Computed values

diaspore (AlO(OH)) by optB88-vdW → volume of the conventional unit cell (Z = 4) 120.0 Å³
Au2CuSbS4 (I-42m, tetragonal) by r²SCAN+SOC → volume of the conventional unit cell (Z = 2) 352.0 Å³
SrZnO2 (P4/mmm, tetragonal) by DFT (r2SCAN) → volume of the conventional unit cell 55.08 Å³, number of formula units Z 1
NaCl-type SnSb by r²SCAN+rVV10 → volume of the conventional unit cell (8 atoms) 227.4 Å³
SiGe (Imm2, orthorhombic) by DFT-PBEsol → volume of the conventional unit cell 257.3 Å³, number of formula units Z 6
NbV2Mn6 (Fmmm, orthorhombic) by DFT (r2SCAN) → volume of the conventional unit cell 524.5 Å³, number of atoms in the cell 36
Zn3VSiN5 (P21, monoclinic) by DFT (r2SCAN) → volume of the conventional unit cell (Z = 2) 219.6 Å³, volume per atom 10.98 Å³
Fr2MoOI5 (I4mm, tetragonal) by HISS (remark: not the ground state) → volume of the conventional unit cell (18 atoms) 794.9 Å³, volume per atom 44.16 Å³
Ba6P2NBr3 (C2/m, monoclinic) by r²SCAN+rVV10 → volume of the conventional unit cell (Z = 2) 818.6 Å³
MoRh6Si (P4/mmm) by PET-OMAD-S (machine-learned potential) → volume of the conventional unit cell (Z = 1) 107.4 Å³
zinc-blende InP (F-43m) by PET-MAD-S 1.6 (machine-learned potential) → volume of the conventional unit cell (Z = 4) 205.8 Å³, volume per atom 25.72 Å³
InGa2AlO6 (C2/c, monoclinic) by r²SCAN+rVV10 → volume of the conventional unit cell 437.2 Å³, number of formula units Z 4
Rb3Y2Cl9 (P321, trigonal) by r²SCAN+rVV10 → volume of the conventional unit cell 424.6 Å³, number of formula units Z 1, volume per atom 30.33 Å³
AgAlSe2 (P3m1, trigonal) by PET-OMat-S (machine-learned potential) → volume of the conventional unit cell 87.91 Å³, number of atoms in the cell 4, volume per atom 21.98 Å³
CSiO4 (F-43m, cubic) by DFT-PBE → volume of the conventional unit cell 325.6 Å³, number of formula units Z 4
RbDyMgSe3 (Cmcm) by DFT (r2SCAN) → volume of the conventional unit cell (24 atoms) 721.9 Å³, volume per atom 30.08 Å³
RbBeP (P-6m2) by SCAN → volume of the conventional unit cell (3 atoms) 66.93 Å³
Si3Ge3P8 (Pm, monoclinic) by DFT-PBE → volume of the conventional unit cell 308.6 Å³, number of atoms in the cell 14
BaSrAg3 (Cmcm, orthorhombic) by DFT (r2SCAN) → volume of the conventional unit cell (20 atoms) 612.4 Å³, volume per atom 30.62 Å³
LiSr2NiN2 (Pmmm, orthorhombic) by DFT (r2SCAN) → volume of the conventional unit cell 104.3 Å³, number of formula units Z 1
Sr6PuO8 (Fm-3m, cubic) by r²SCAN+U → volume of the conventional unit cell (60 atoms) 1082 Å³
AlTaMoO6 (P21/c, monoclinic) by r²SCAN+rVV10 → volume of the conventional unit cell 377.3 Å³, number of atoms in the cell 36
MnIrAl2 (I4/mmm) by DFT (r2SCAN) → volume of the conventional unit cell 109.4 Å³, number of atoms in the cell 8
NiCoF6 (C2/c, monoclinic) by r²SCAN+U → volume of the conventional unit cell (32 atoms) 377.9 Å³, volume per atom 11.81 Å³
Hg5S2Se3 (Imm2, orthorhombic) by DFT-PBEsol → volume of the conventional unit cell 547.7 Å³, number of formula units Z 2, volume per atom 27.38 Å³
GdSc4In3O12 (P3m1, trigonal) by MACE-MPA-0 (machine-learned potential) → volume of the conventional unit cell (20 atoms) 245.2 Å³
Gd2Re3Si5 (P4/mnc, tetragonal) by DFT (r2SCAN) → volume of the conventional unit cell 668.4 Å³, number of formula units Z 4
IrNi3Ge2Si2 (Pm, monoclinic) by DFT (r2SCAN) → volume of the conventional unit cell (8 atoms) 106.1 Å³
KSrCeCl6 (P-31c, trigonal) by r²SCAN+U → volume of the conventional unit cell 620.8 Å³, number of formula units Z 2
Ti2Pd2Zn (P4/mbm, tetragonal) by DFT (r2SCAN) → volume of the conventional unit cell 159.6 Å³, number of formula units Z 2
Ti3NbC2 (R-3m) by DFT-PBEsol → volume of the conventional unit cell (hexagonal axes) 471.6 Å³, number of formula units Z 6
V2WMn2 (R-3m, rhombohedral) by DFT-PBEsol → volume of the conventional unit cell (hexagonal axes, 15 atoms) 185.4 Å³